Simulation summary

Q: What does PET-MAD-S 1.6+D3(BJ) (machine-learned potential) give for calcite calcium carbonate?
A: The cell volume (hexagonal axes) is 364.9 Å³ and the number of atoms in the cell is 30.

Q: What does PBE give for tellurium-I?
A: The unit cell volume (3 atoms) is 103.9 Å³.

Q: What does PBEsol give for tantalum phosphide (#109)?
A: The unit cell volume is 123.8 Å³ and the number of formula units Z is 4.

Q: What does r2SCAN give for CsCl-type cesium auride (#221)?
A: The unit cell volume is 78.60 Å³, the number of atoms in the cell is 2 and the volume per atom is 39.30 Å³.

Task: estimate the r2SCAN+rVV10 result for CsSmHgTe$_{3}$ (#63).
Answer: unit cell volume 895.2 Å³, number of atoms in the cell 24 and volume per atom 37.30 Å³

Q: What does PET-OMat-S (machine-learned potential) give for CaYZn$_{2}$Ge$_{2}$ (#164)?
A: The cell volume (Z = 1) is 128.5 Å³.

Q: What does r2SCAN+U give for CaMg$_{6}$MnO$_{8}$ (#123)?
A: The cell volume V (16 atoms) is 163.2 Å³ and the volume per atom is 10.20 Å³.

Task: estimate the PET-OMat-S (machine-learned potential) result for Cs$_{2}$NaVI$_{6}$ (#164).
Answer: volume of the unit cell (10 atoms) 466.2 Å³ and volume per atom 46.62 Å³

Task: estimate the PET-OMAD-S (machine-learned potential) result for Cu$_{2}$HgSiSeTe$_{3}$ (#8).
Answer: volume of the conventional unit cell 416.7 Å³ and number of atoms in the cell 16

Q: What does PBEsol give for Ta$_{5}$Ru$_{7}$ (#164)?
A: The cell volume (12 atoms) is 185.4 Å³.

Task: estimate the r2SCAN+rVV10 result for EuCN2 (I4/mcm).
Answer: unit-cell volume 210.4 Å³, number of formula units Z 4 and volume per atom 13.15 Å³

Task: estimate the PBEsol result for BaHfO2 (R3m).
Answer: conventional cell volume (hexagonal axes) 236.1 Å³ and number of atoms in the cell 12